Calculated properties

r²SCAN with spin–orbit coupling gives electrons in Sr2AlO3F (P4/nmm) a highest power factor over relaxation time (300 K) of 3.2 ×10¹⁰ W/(m K² s), a highest power factor over relaxation time (600 K) of 11 ×10¹⁰ W/(m K² s) and a highest power factor over relaxation time (900 K) of 19 ×10¹⁰ W/(m K² s).
HSE06 with spin–orbit coupling predicts that conduction electrons in ordered Mg0.5Hg0.5SiAs2 (I-4) has a highest power factor over relaxation time (with a coefficient of at least 100 microvolt per K, 300 K) of 2.1 ×10¹⁰ W/(m K² s), a highest power factor over relaxation time (with a coefficient of at least 100 microvolt per K, 600 K) of 15 ×10¹⁰ W/(m K² s) and a highest power factor over relaxation time (with a coefficient of at least 100 microvolt per K, 900 K) of 41 ×10¹⁰ W/(m K² s).
HSE06 with spin–orbit coupling predicts that electrons in AgIn5S8 (F-43m) has a highest power factor over relaxation time (300 K) of 1.5 ×10¹⁰ W/(m K² s), a highest power factor over relaxation time (600 K) of 4.0 ×10¹⁰ W/(m K² s) and a highest power factor over relaxation time (900 K) of 7.2 ×10¹⁰ W/(m K² s).
r²SCAN with spin–orbit coupling gives electrons in Ba3SrSn2O6 (P-3m1) a highest power factor over relaxation time (300 K) of 9.7 ×10¹⁰ W/(m K² s), a highest power factor over relaxation time (600 K) of 32 ×10¹⁰ W/(m K² s) and a highest power factor over relaxation time (900 K) of 51 ×10¹⁰ W/(m K² s).
r²SCAN with spin–orbit coupling predicts that electrons in rock-salt GeSe (Fm-3m) (remark: The undoped crystal's own electrons and holes change the coefficient by 10 μV/K or more up to 10¹⁹ per cm³ at 300 K, up to 10¹⁹ at 600 K and up to 10²⁰ at 900 K, and the second set's often at heavier doping and lower temperature too. Those values, of which some even have their sign reversed, hang on the gap, and on giving electrons and holes the same relaxation time. r2SCAN usually makes a gap too narrow. HSE06 gives these bands a gap of 0.14 eV) has a highest power factor over relaxation time (300 K) of 40 ×10¹⁰ W/(m K² s), a highest power factor over relaxation time (600 K) of 160 ×10¹⁰ W/(m K² s) and a highest power factor over relaxation time (900 K) of 340 ×10¹⁰ W/(m K² s).
r²SCAN with spin–orbit coupling gives conduction electrons in cristobalite-type phosphorus oxynitride (I212121) a highest power factor over relaxation time (with a coefficient of at least 100 microvolt per K, 300 K) of 9.2 ×10¹⁰ W/(m K² s).
r²SCAN with spin–orbit coupling predicts that conduction electrons in ordered In1.5Ga0.5O3 (Cmc21) has a highest power factor over relaxation time (300 K) of 1.8 ×10¹⁰ W/(m K² s), a highest power factor over relaxation time (600 K) of 5.0 ×10¹⁰ W/(m K² s) and a highest power factor over relaxation time (900 K) of 9.0 ×10¹⁰ W/(m K² s).
HSE06 with spin–orbit coupling predicts that holes in ZrTiO4 (P1) has a highest power factor over relaxation time (300 K) of 6.0 ×10¹⁰ W/(m K² s), a highest power factor over relaxation time (600 K) of 15 ×10¹⁰ W/(m K² s) and a highest power factor over relaxation time (900 K) of 21 ×10¹⁰ W/(m K² s).
HSE06 with spin–orbit coupling gives electrons in NaHgCl3 (Pnma) a highest power factor over relaxation time (300 K) of 3.0 ×10¹⁰ W/(m K² s), a highest power factor over relaxation time (600 K) of 7.8 ×10¹⁰ W/(m K² s) and a highest power factor over relaxation time (900 K) of 13 ×10¹⁰ W/(m K² s).
r²SCAN with spin–orbit coupling predicts that conduction electrons in V3RbO8 (P21/m) has a highest power factor over relaxation time (300 K) of 6.6 ×10¹⁰ W/(m K² s), a highest power factor over relaxation time (600 K) of 10 ×10¹⁰ W/(m K² s) and a highest power factor over relaxation time (900 K) of 11 ×10¹⁰ W/(m K² s).
r²SCAN with spin–orbit coupling predicts that conduction electrons in alpha-arsenic(III) selenide has a highest power factor over relaxation time (300 K) of 17 ×10¹⁰ W/(m K² s), a highest power factor over relaxation time (600 K) of 28 ×10¹⁰ W/(m K² s) and a highest power factor over relaxation time (900 K) of 36 ×10¹⁰ W/(m K² s).
r²SCAN with spin–orbit coupling predicts that p-type conduction in CrZnMg2N4 (I-42m) (remark: The undoped crystal's own electrons and holes change the coefficient by 10 μV/K or more up to 10¹⁹ per cm³ at 900 K, and the second set's often at heavier doping and lower temperature too. Those values hang on the gap, and on giving electrons and holes the same relaxation time. r2SCAN usually makes a gap too narrow. HSE06 gives these bands a gap of 1.91 eV) has a highest power factor over relaxation time (300 K) of 31 ×10¹⁰ W/(m K² s), a highest power factor over relaxation time (600 K) of 59 ×10¹⁰ W/(m K² s) and a highest power factor over relaxation time (900 K) of 73 ×10¹⁰ W/(m K² s).
HSE06 with spin–orbit coupling predicts that p-type conduction in SbAsO4 (P21/m) has a highest power factor over relaxation time (300 K) of 24 ×10¹⁰ W/(m K² s), a highest power factor over relaxation time (600 K) of 55 ×10¹⁰ W/(m K² s) and a highest power factor over relaxation time (900 K) of 79 ×10¹⁰ W/(m K² s).
r²SCAN with spin–orbit coupling gives p-type conduction in PbBa2 (Pnma) (remark: The undoped crystal's own electrons and holes change the coefficient by 10 μV/K or more up to 10¹⁸ per cm³ at 300 K, up to 10¹⁹ at 600 K and up to 10²⁰ at 900 K, and the second set's often at heavier doping and lower temperature too. Those values, of which some even have their sign reversed, hang on the gap, and on giving electrons and holes the same relaxation time. r2SCAN usually makes a gap too narrow) a highest power factor over relaxation time (with a coefficient of at least 100 microvolt per K, 300 K) of 3.8 ×10¹⁰ W/(m K² s).
HSE06 with spin–orbit coupling predicts that p-type conduction in LiNa2K3TeO6 (Cc) (remark: The holes are so heavy that they may hop rather than move in bands, which the calculation assumes) has a highest power factor over relaxation time (300 K) of 6.4 ×10¹⁰ W/(m K² s), a highest power factor over relaxation time (600 K) of 7.1 ×10¹⁰ W/(m K² s) and a highest power factor over relaxation time (900 K) of 6.6 ×10¹⁰ W/(m K² s).
HSE06 with spin–orbit coupling predicts that conduction electrons in Cd2HgS3 (Cc) has a highest power factor over relaxation time (300 K) of 1.5 ×10¹⁰ W/(m K² s), a highest power factor over relaxation time (600 K) of 4.1 ×10¹⁰ W/(m K² s) and a highest power factor over relaxation time (900 K) of 7.3 ×10¹⁰ W/(m K² s).
r²SCAN with spin–orbit coupling gives p-type conduction in barium trisulfide (BaS3) (P-421m) a highest power factor over relaxation time (with a coefficient of at least 100 microvolt per K, 300 K) of 10 ×10¹⁰ W/(m K² s).
HSE06 with spin–orbit coupling gives p-type conduction in MoCu2Te4 (I-42m) a highest power factor over relaxation time (with a coefficient of at least 100 microvolt per K, 600 K) of 16 ×10¹⁰ W/(m K² s).
r²SCAN with spin–orbit coupling gives p-type conduction in ordered BaTe0.5Se2.5 (Cm) (remark: The undoped crystal's own electrons and holes change the coefficient by 10 μV/K or more up to 10¹⁸ per cm³ at 600 K and up to 10¹⁹ at 900 K, and the second set's often at heavier doping and lower temperature too. Those values, of which some even have their sign reversed, hang on the gap, and on giving electrons and holes the same relaxation time. r2SCAN usually makes a gap too narrow. HSE06 gives these bands a gap of 0.99 eV) a highest power factor over relaxation time (300 K) of 20 ×10¹⁰ W/(m K² s), a highest power factor over relaxation time (600 K) of 43 ×10¹⁰ W/(m K² s) and a highest power factor over relaxation time (900 K) of 61 ×10¹⁰ W/(m K² s).
HSE06 with spin–orbit coupling gives p-type conduction in Zn4P6N12Se (I-43m) a highest power factor over relaxation time (300 K) of 22 ×10¹⁰ W/(m K² s), a highest power factor over relaxation time (600 K) of 30 ×10¹⁰ W/(m K² s) and a highest power factor over relaxation time (900 K) of 32 ×10¹⁰ W/(m K² s).
HSE06 with spin–orbit coupling gives p-type conduction in CaTe2 (I4/mcm) a highest power factor over relaxation time (300 K) of 3.2 ×10¹⁰ W/(m K² s), a highest power factor over relaxation time (600 K) of 9.0 ×10¹⁰ W/(m K² s) and a highest power factor over relaxation time (900 K) of 16 ×10¹⁰ W/(m K² s).
HSE06 with spin–orbit coupling gives conduction electrons in CuLa2S4 (P21/c) a highest power factor over relaxation time (300 K) of 11 ×10¹⁰ W/(m K² s), a highest power factor over relaxation time (600 K) of 17 ×10¹⁰ W/(m K² s) and a highest power factor over relaxation time (900 K) of 20 ×10¹⁰ W/(m K² s).
r²SCAN with spin–orbit coupling gives conduction electrons in RhYGe2 (Immm) (remark: The undoped crystal's own electrons and holes change the coefficient by 10 μV/K or more up to 10²¹ per cm³ at 300 K, up to 10²¹ at 600 K and up to 10²¹ at 900 K, and the second set's often at heavier doping and lower temperature too. Those values hang on the overlap, and on giving electrons and holes the same relaxation time) a highest power factor over relaxation time (300 K) of 0.32 ×10¹⁰ W/(m K² s), a highest power factor over relaxation time (600 K) of 1.0 ×10¹⁰ W/(m K² s) and a highest power factor over relaxation time (900 K) of 1.7 ×10¹⁰ W/(m K² s).
HSE06 with spin–orbit coupling predicts that p-type conduction in andalusite (Al2SiO5) has a highest power factor over relaxation time (300 K) of 9.9 ×10¹⁰ W/(m K² s), a highest power factor over relaxation time (600 K) of 18 ×10¹⁰ W/(m K² s) and a highest power factor over relaxation time (900 K) of 19 ×10¹⁰ W/(m K² s).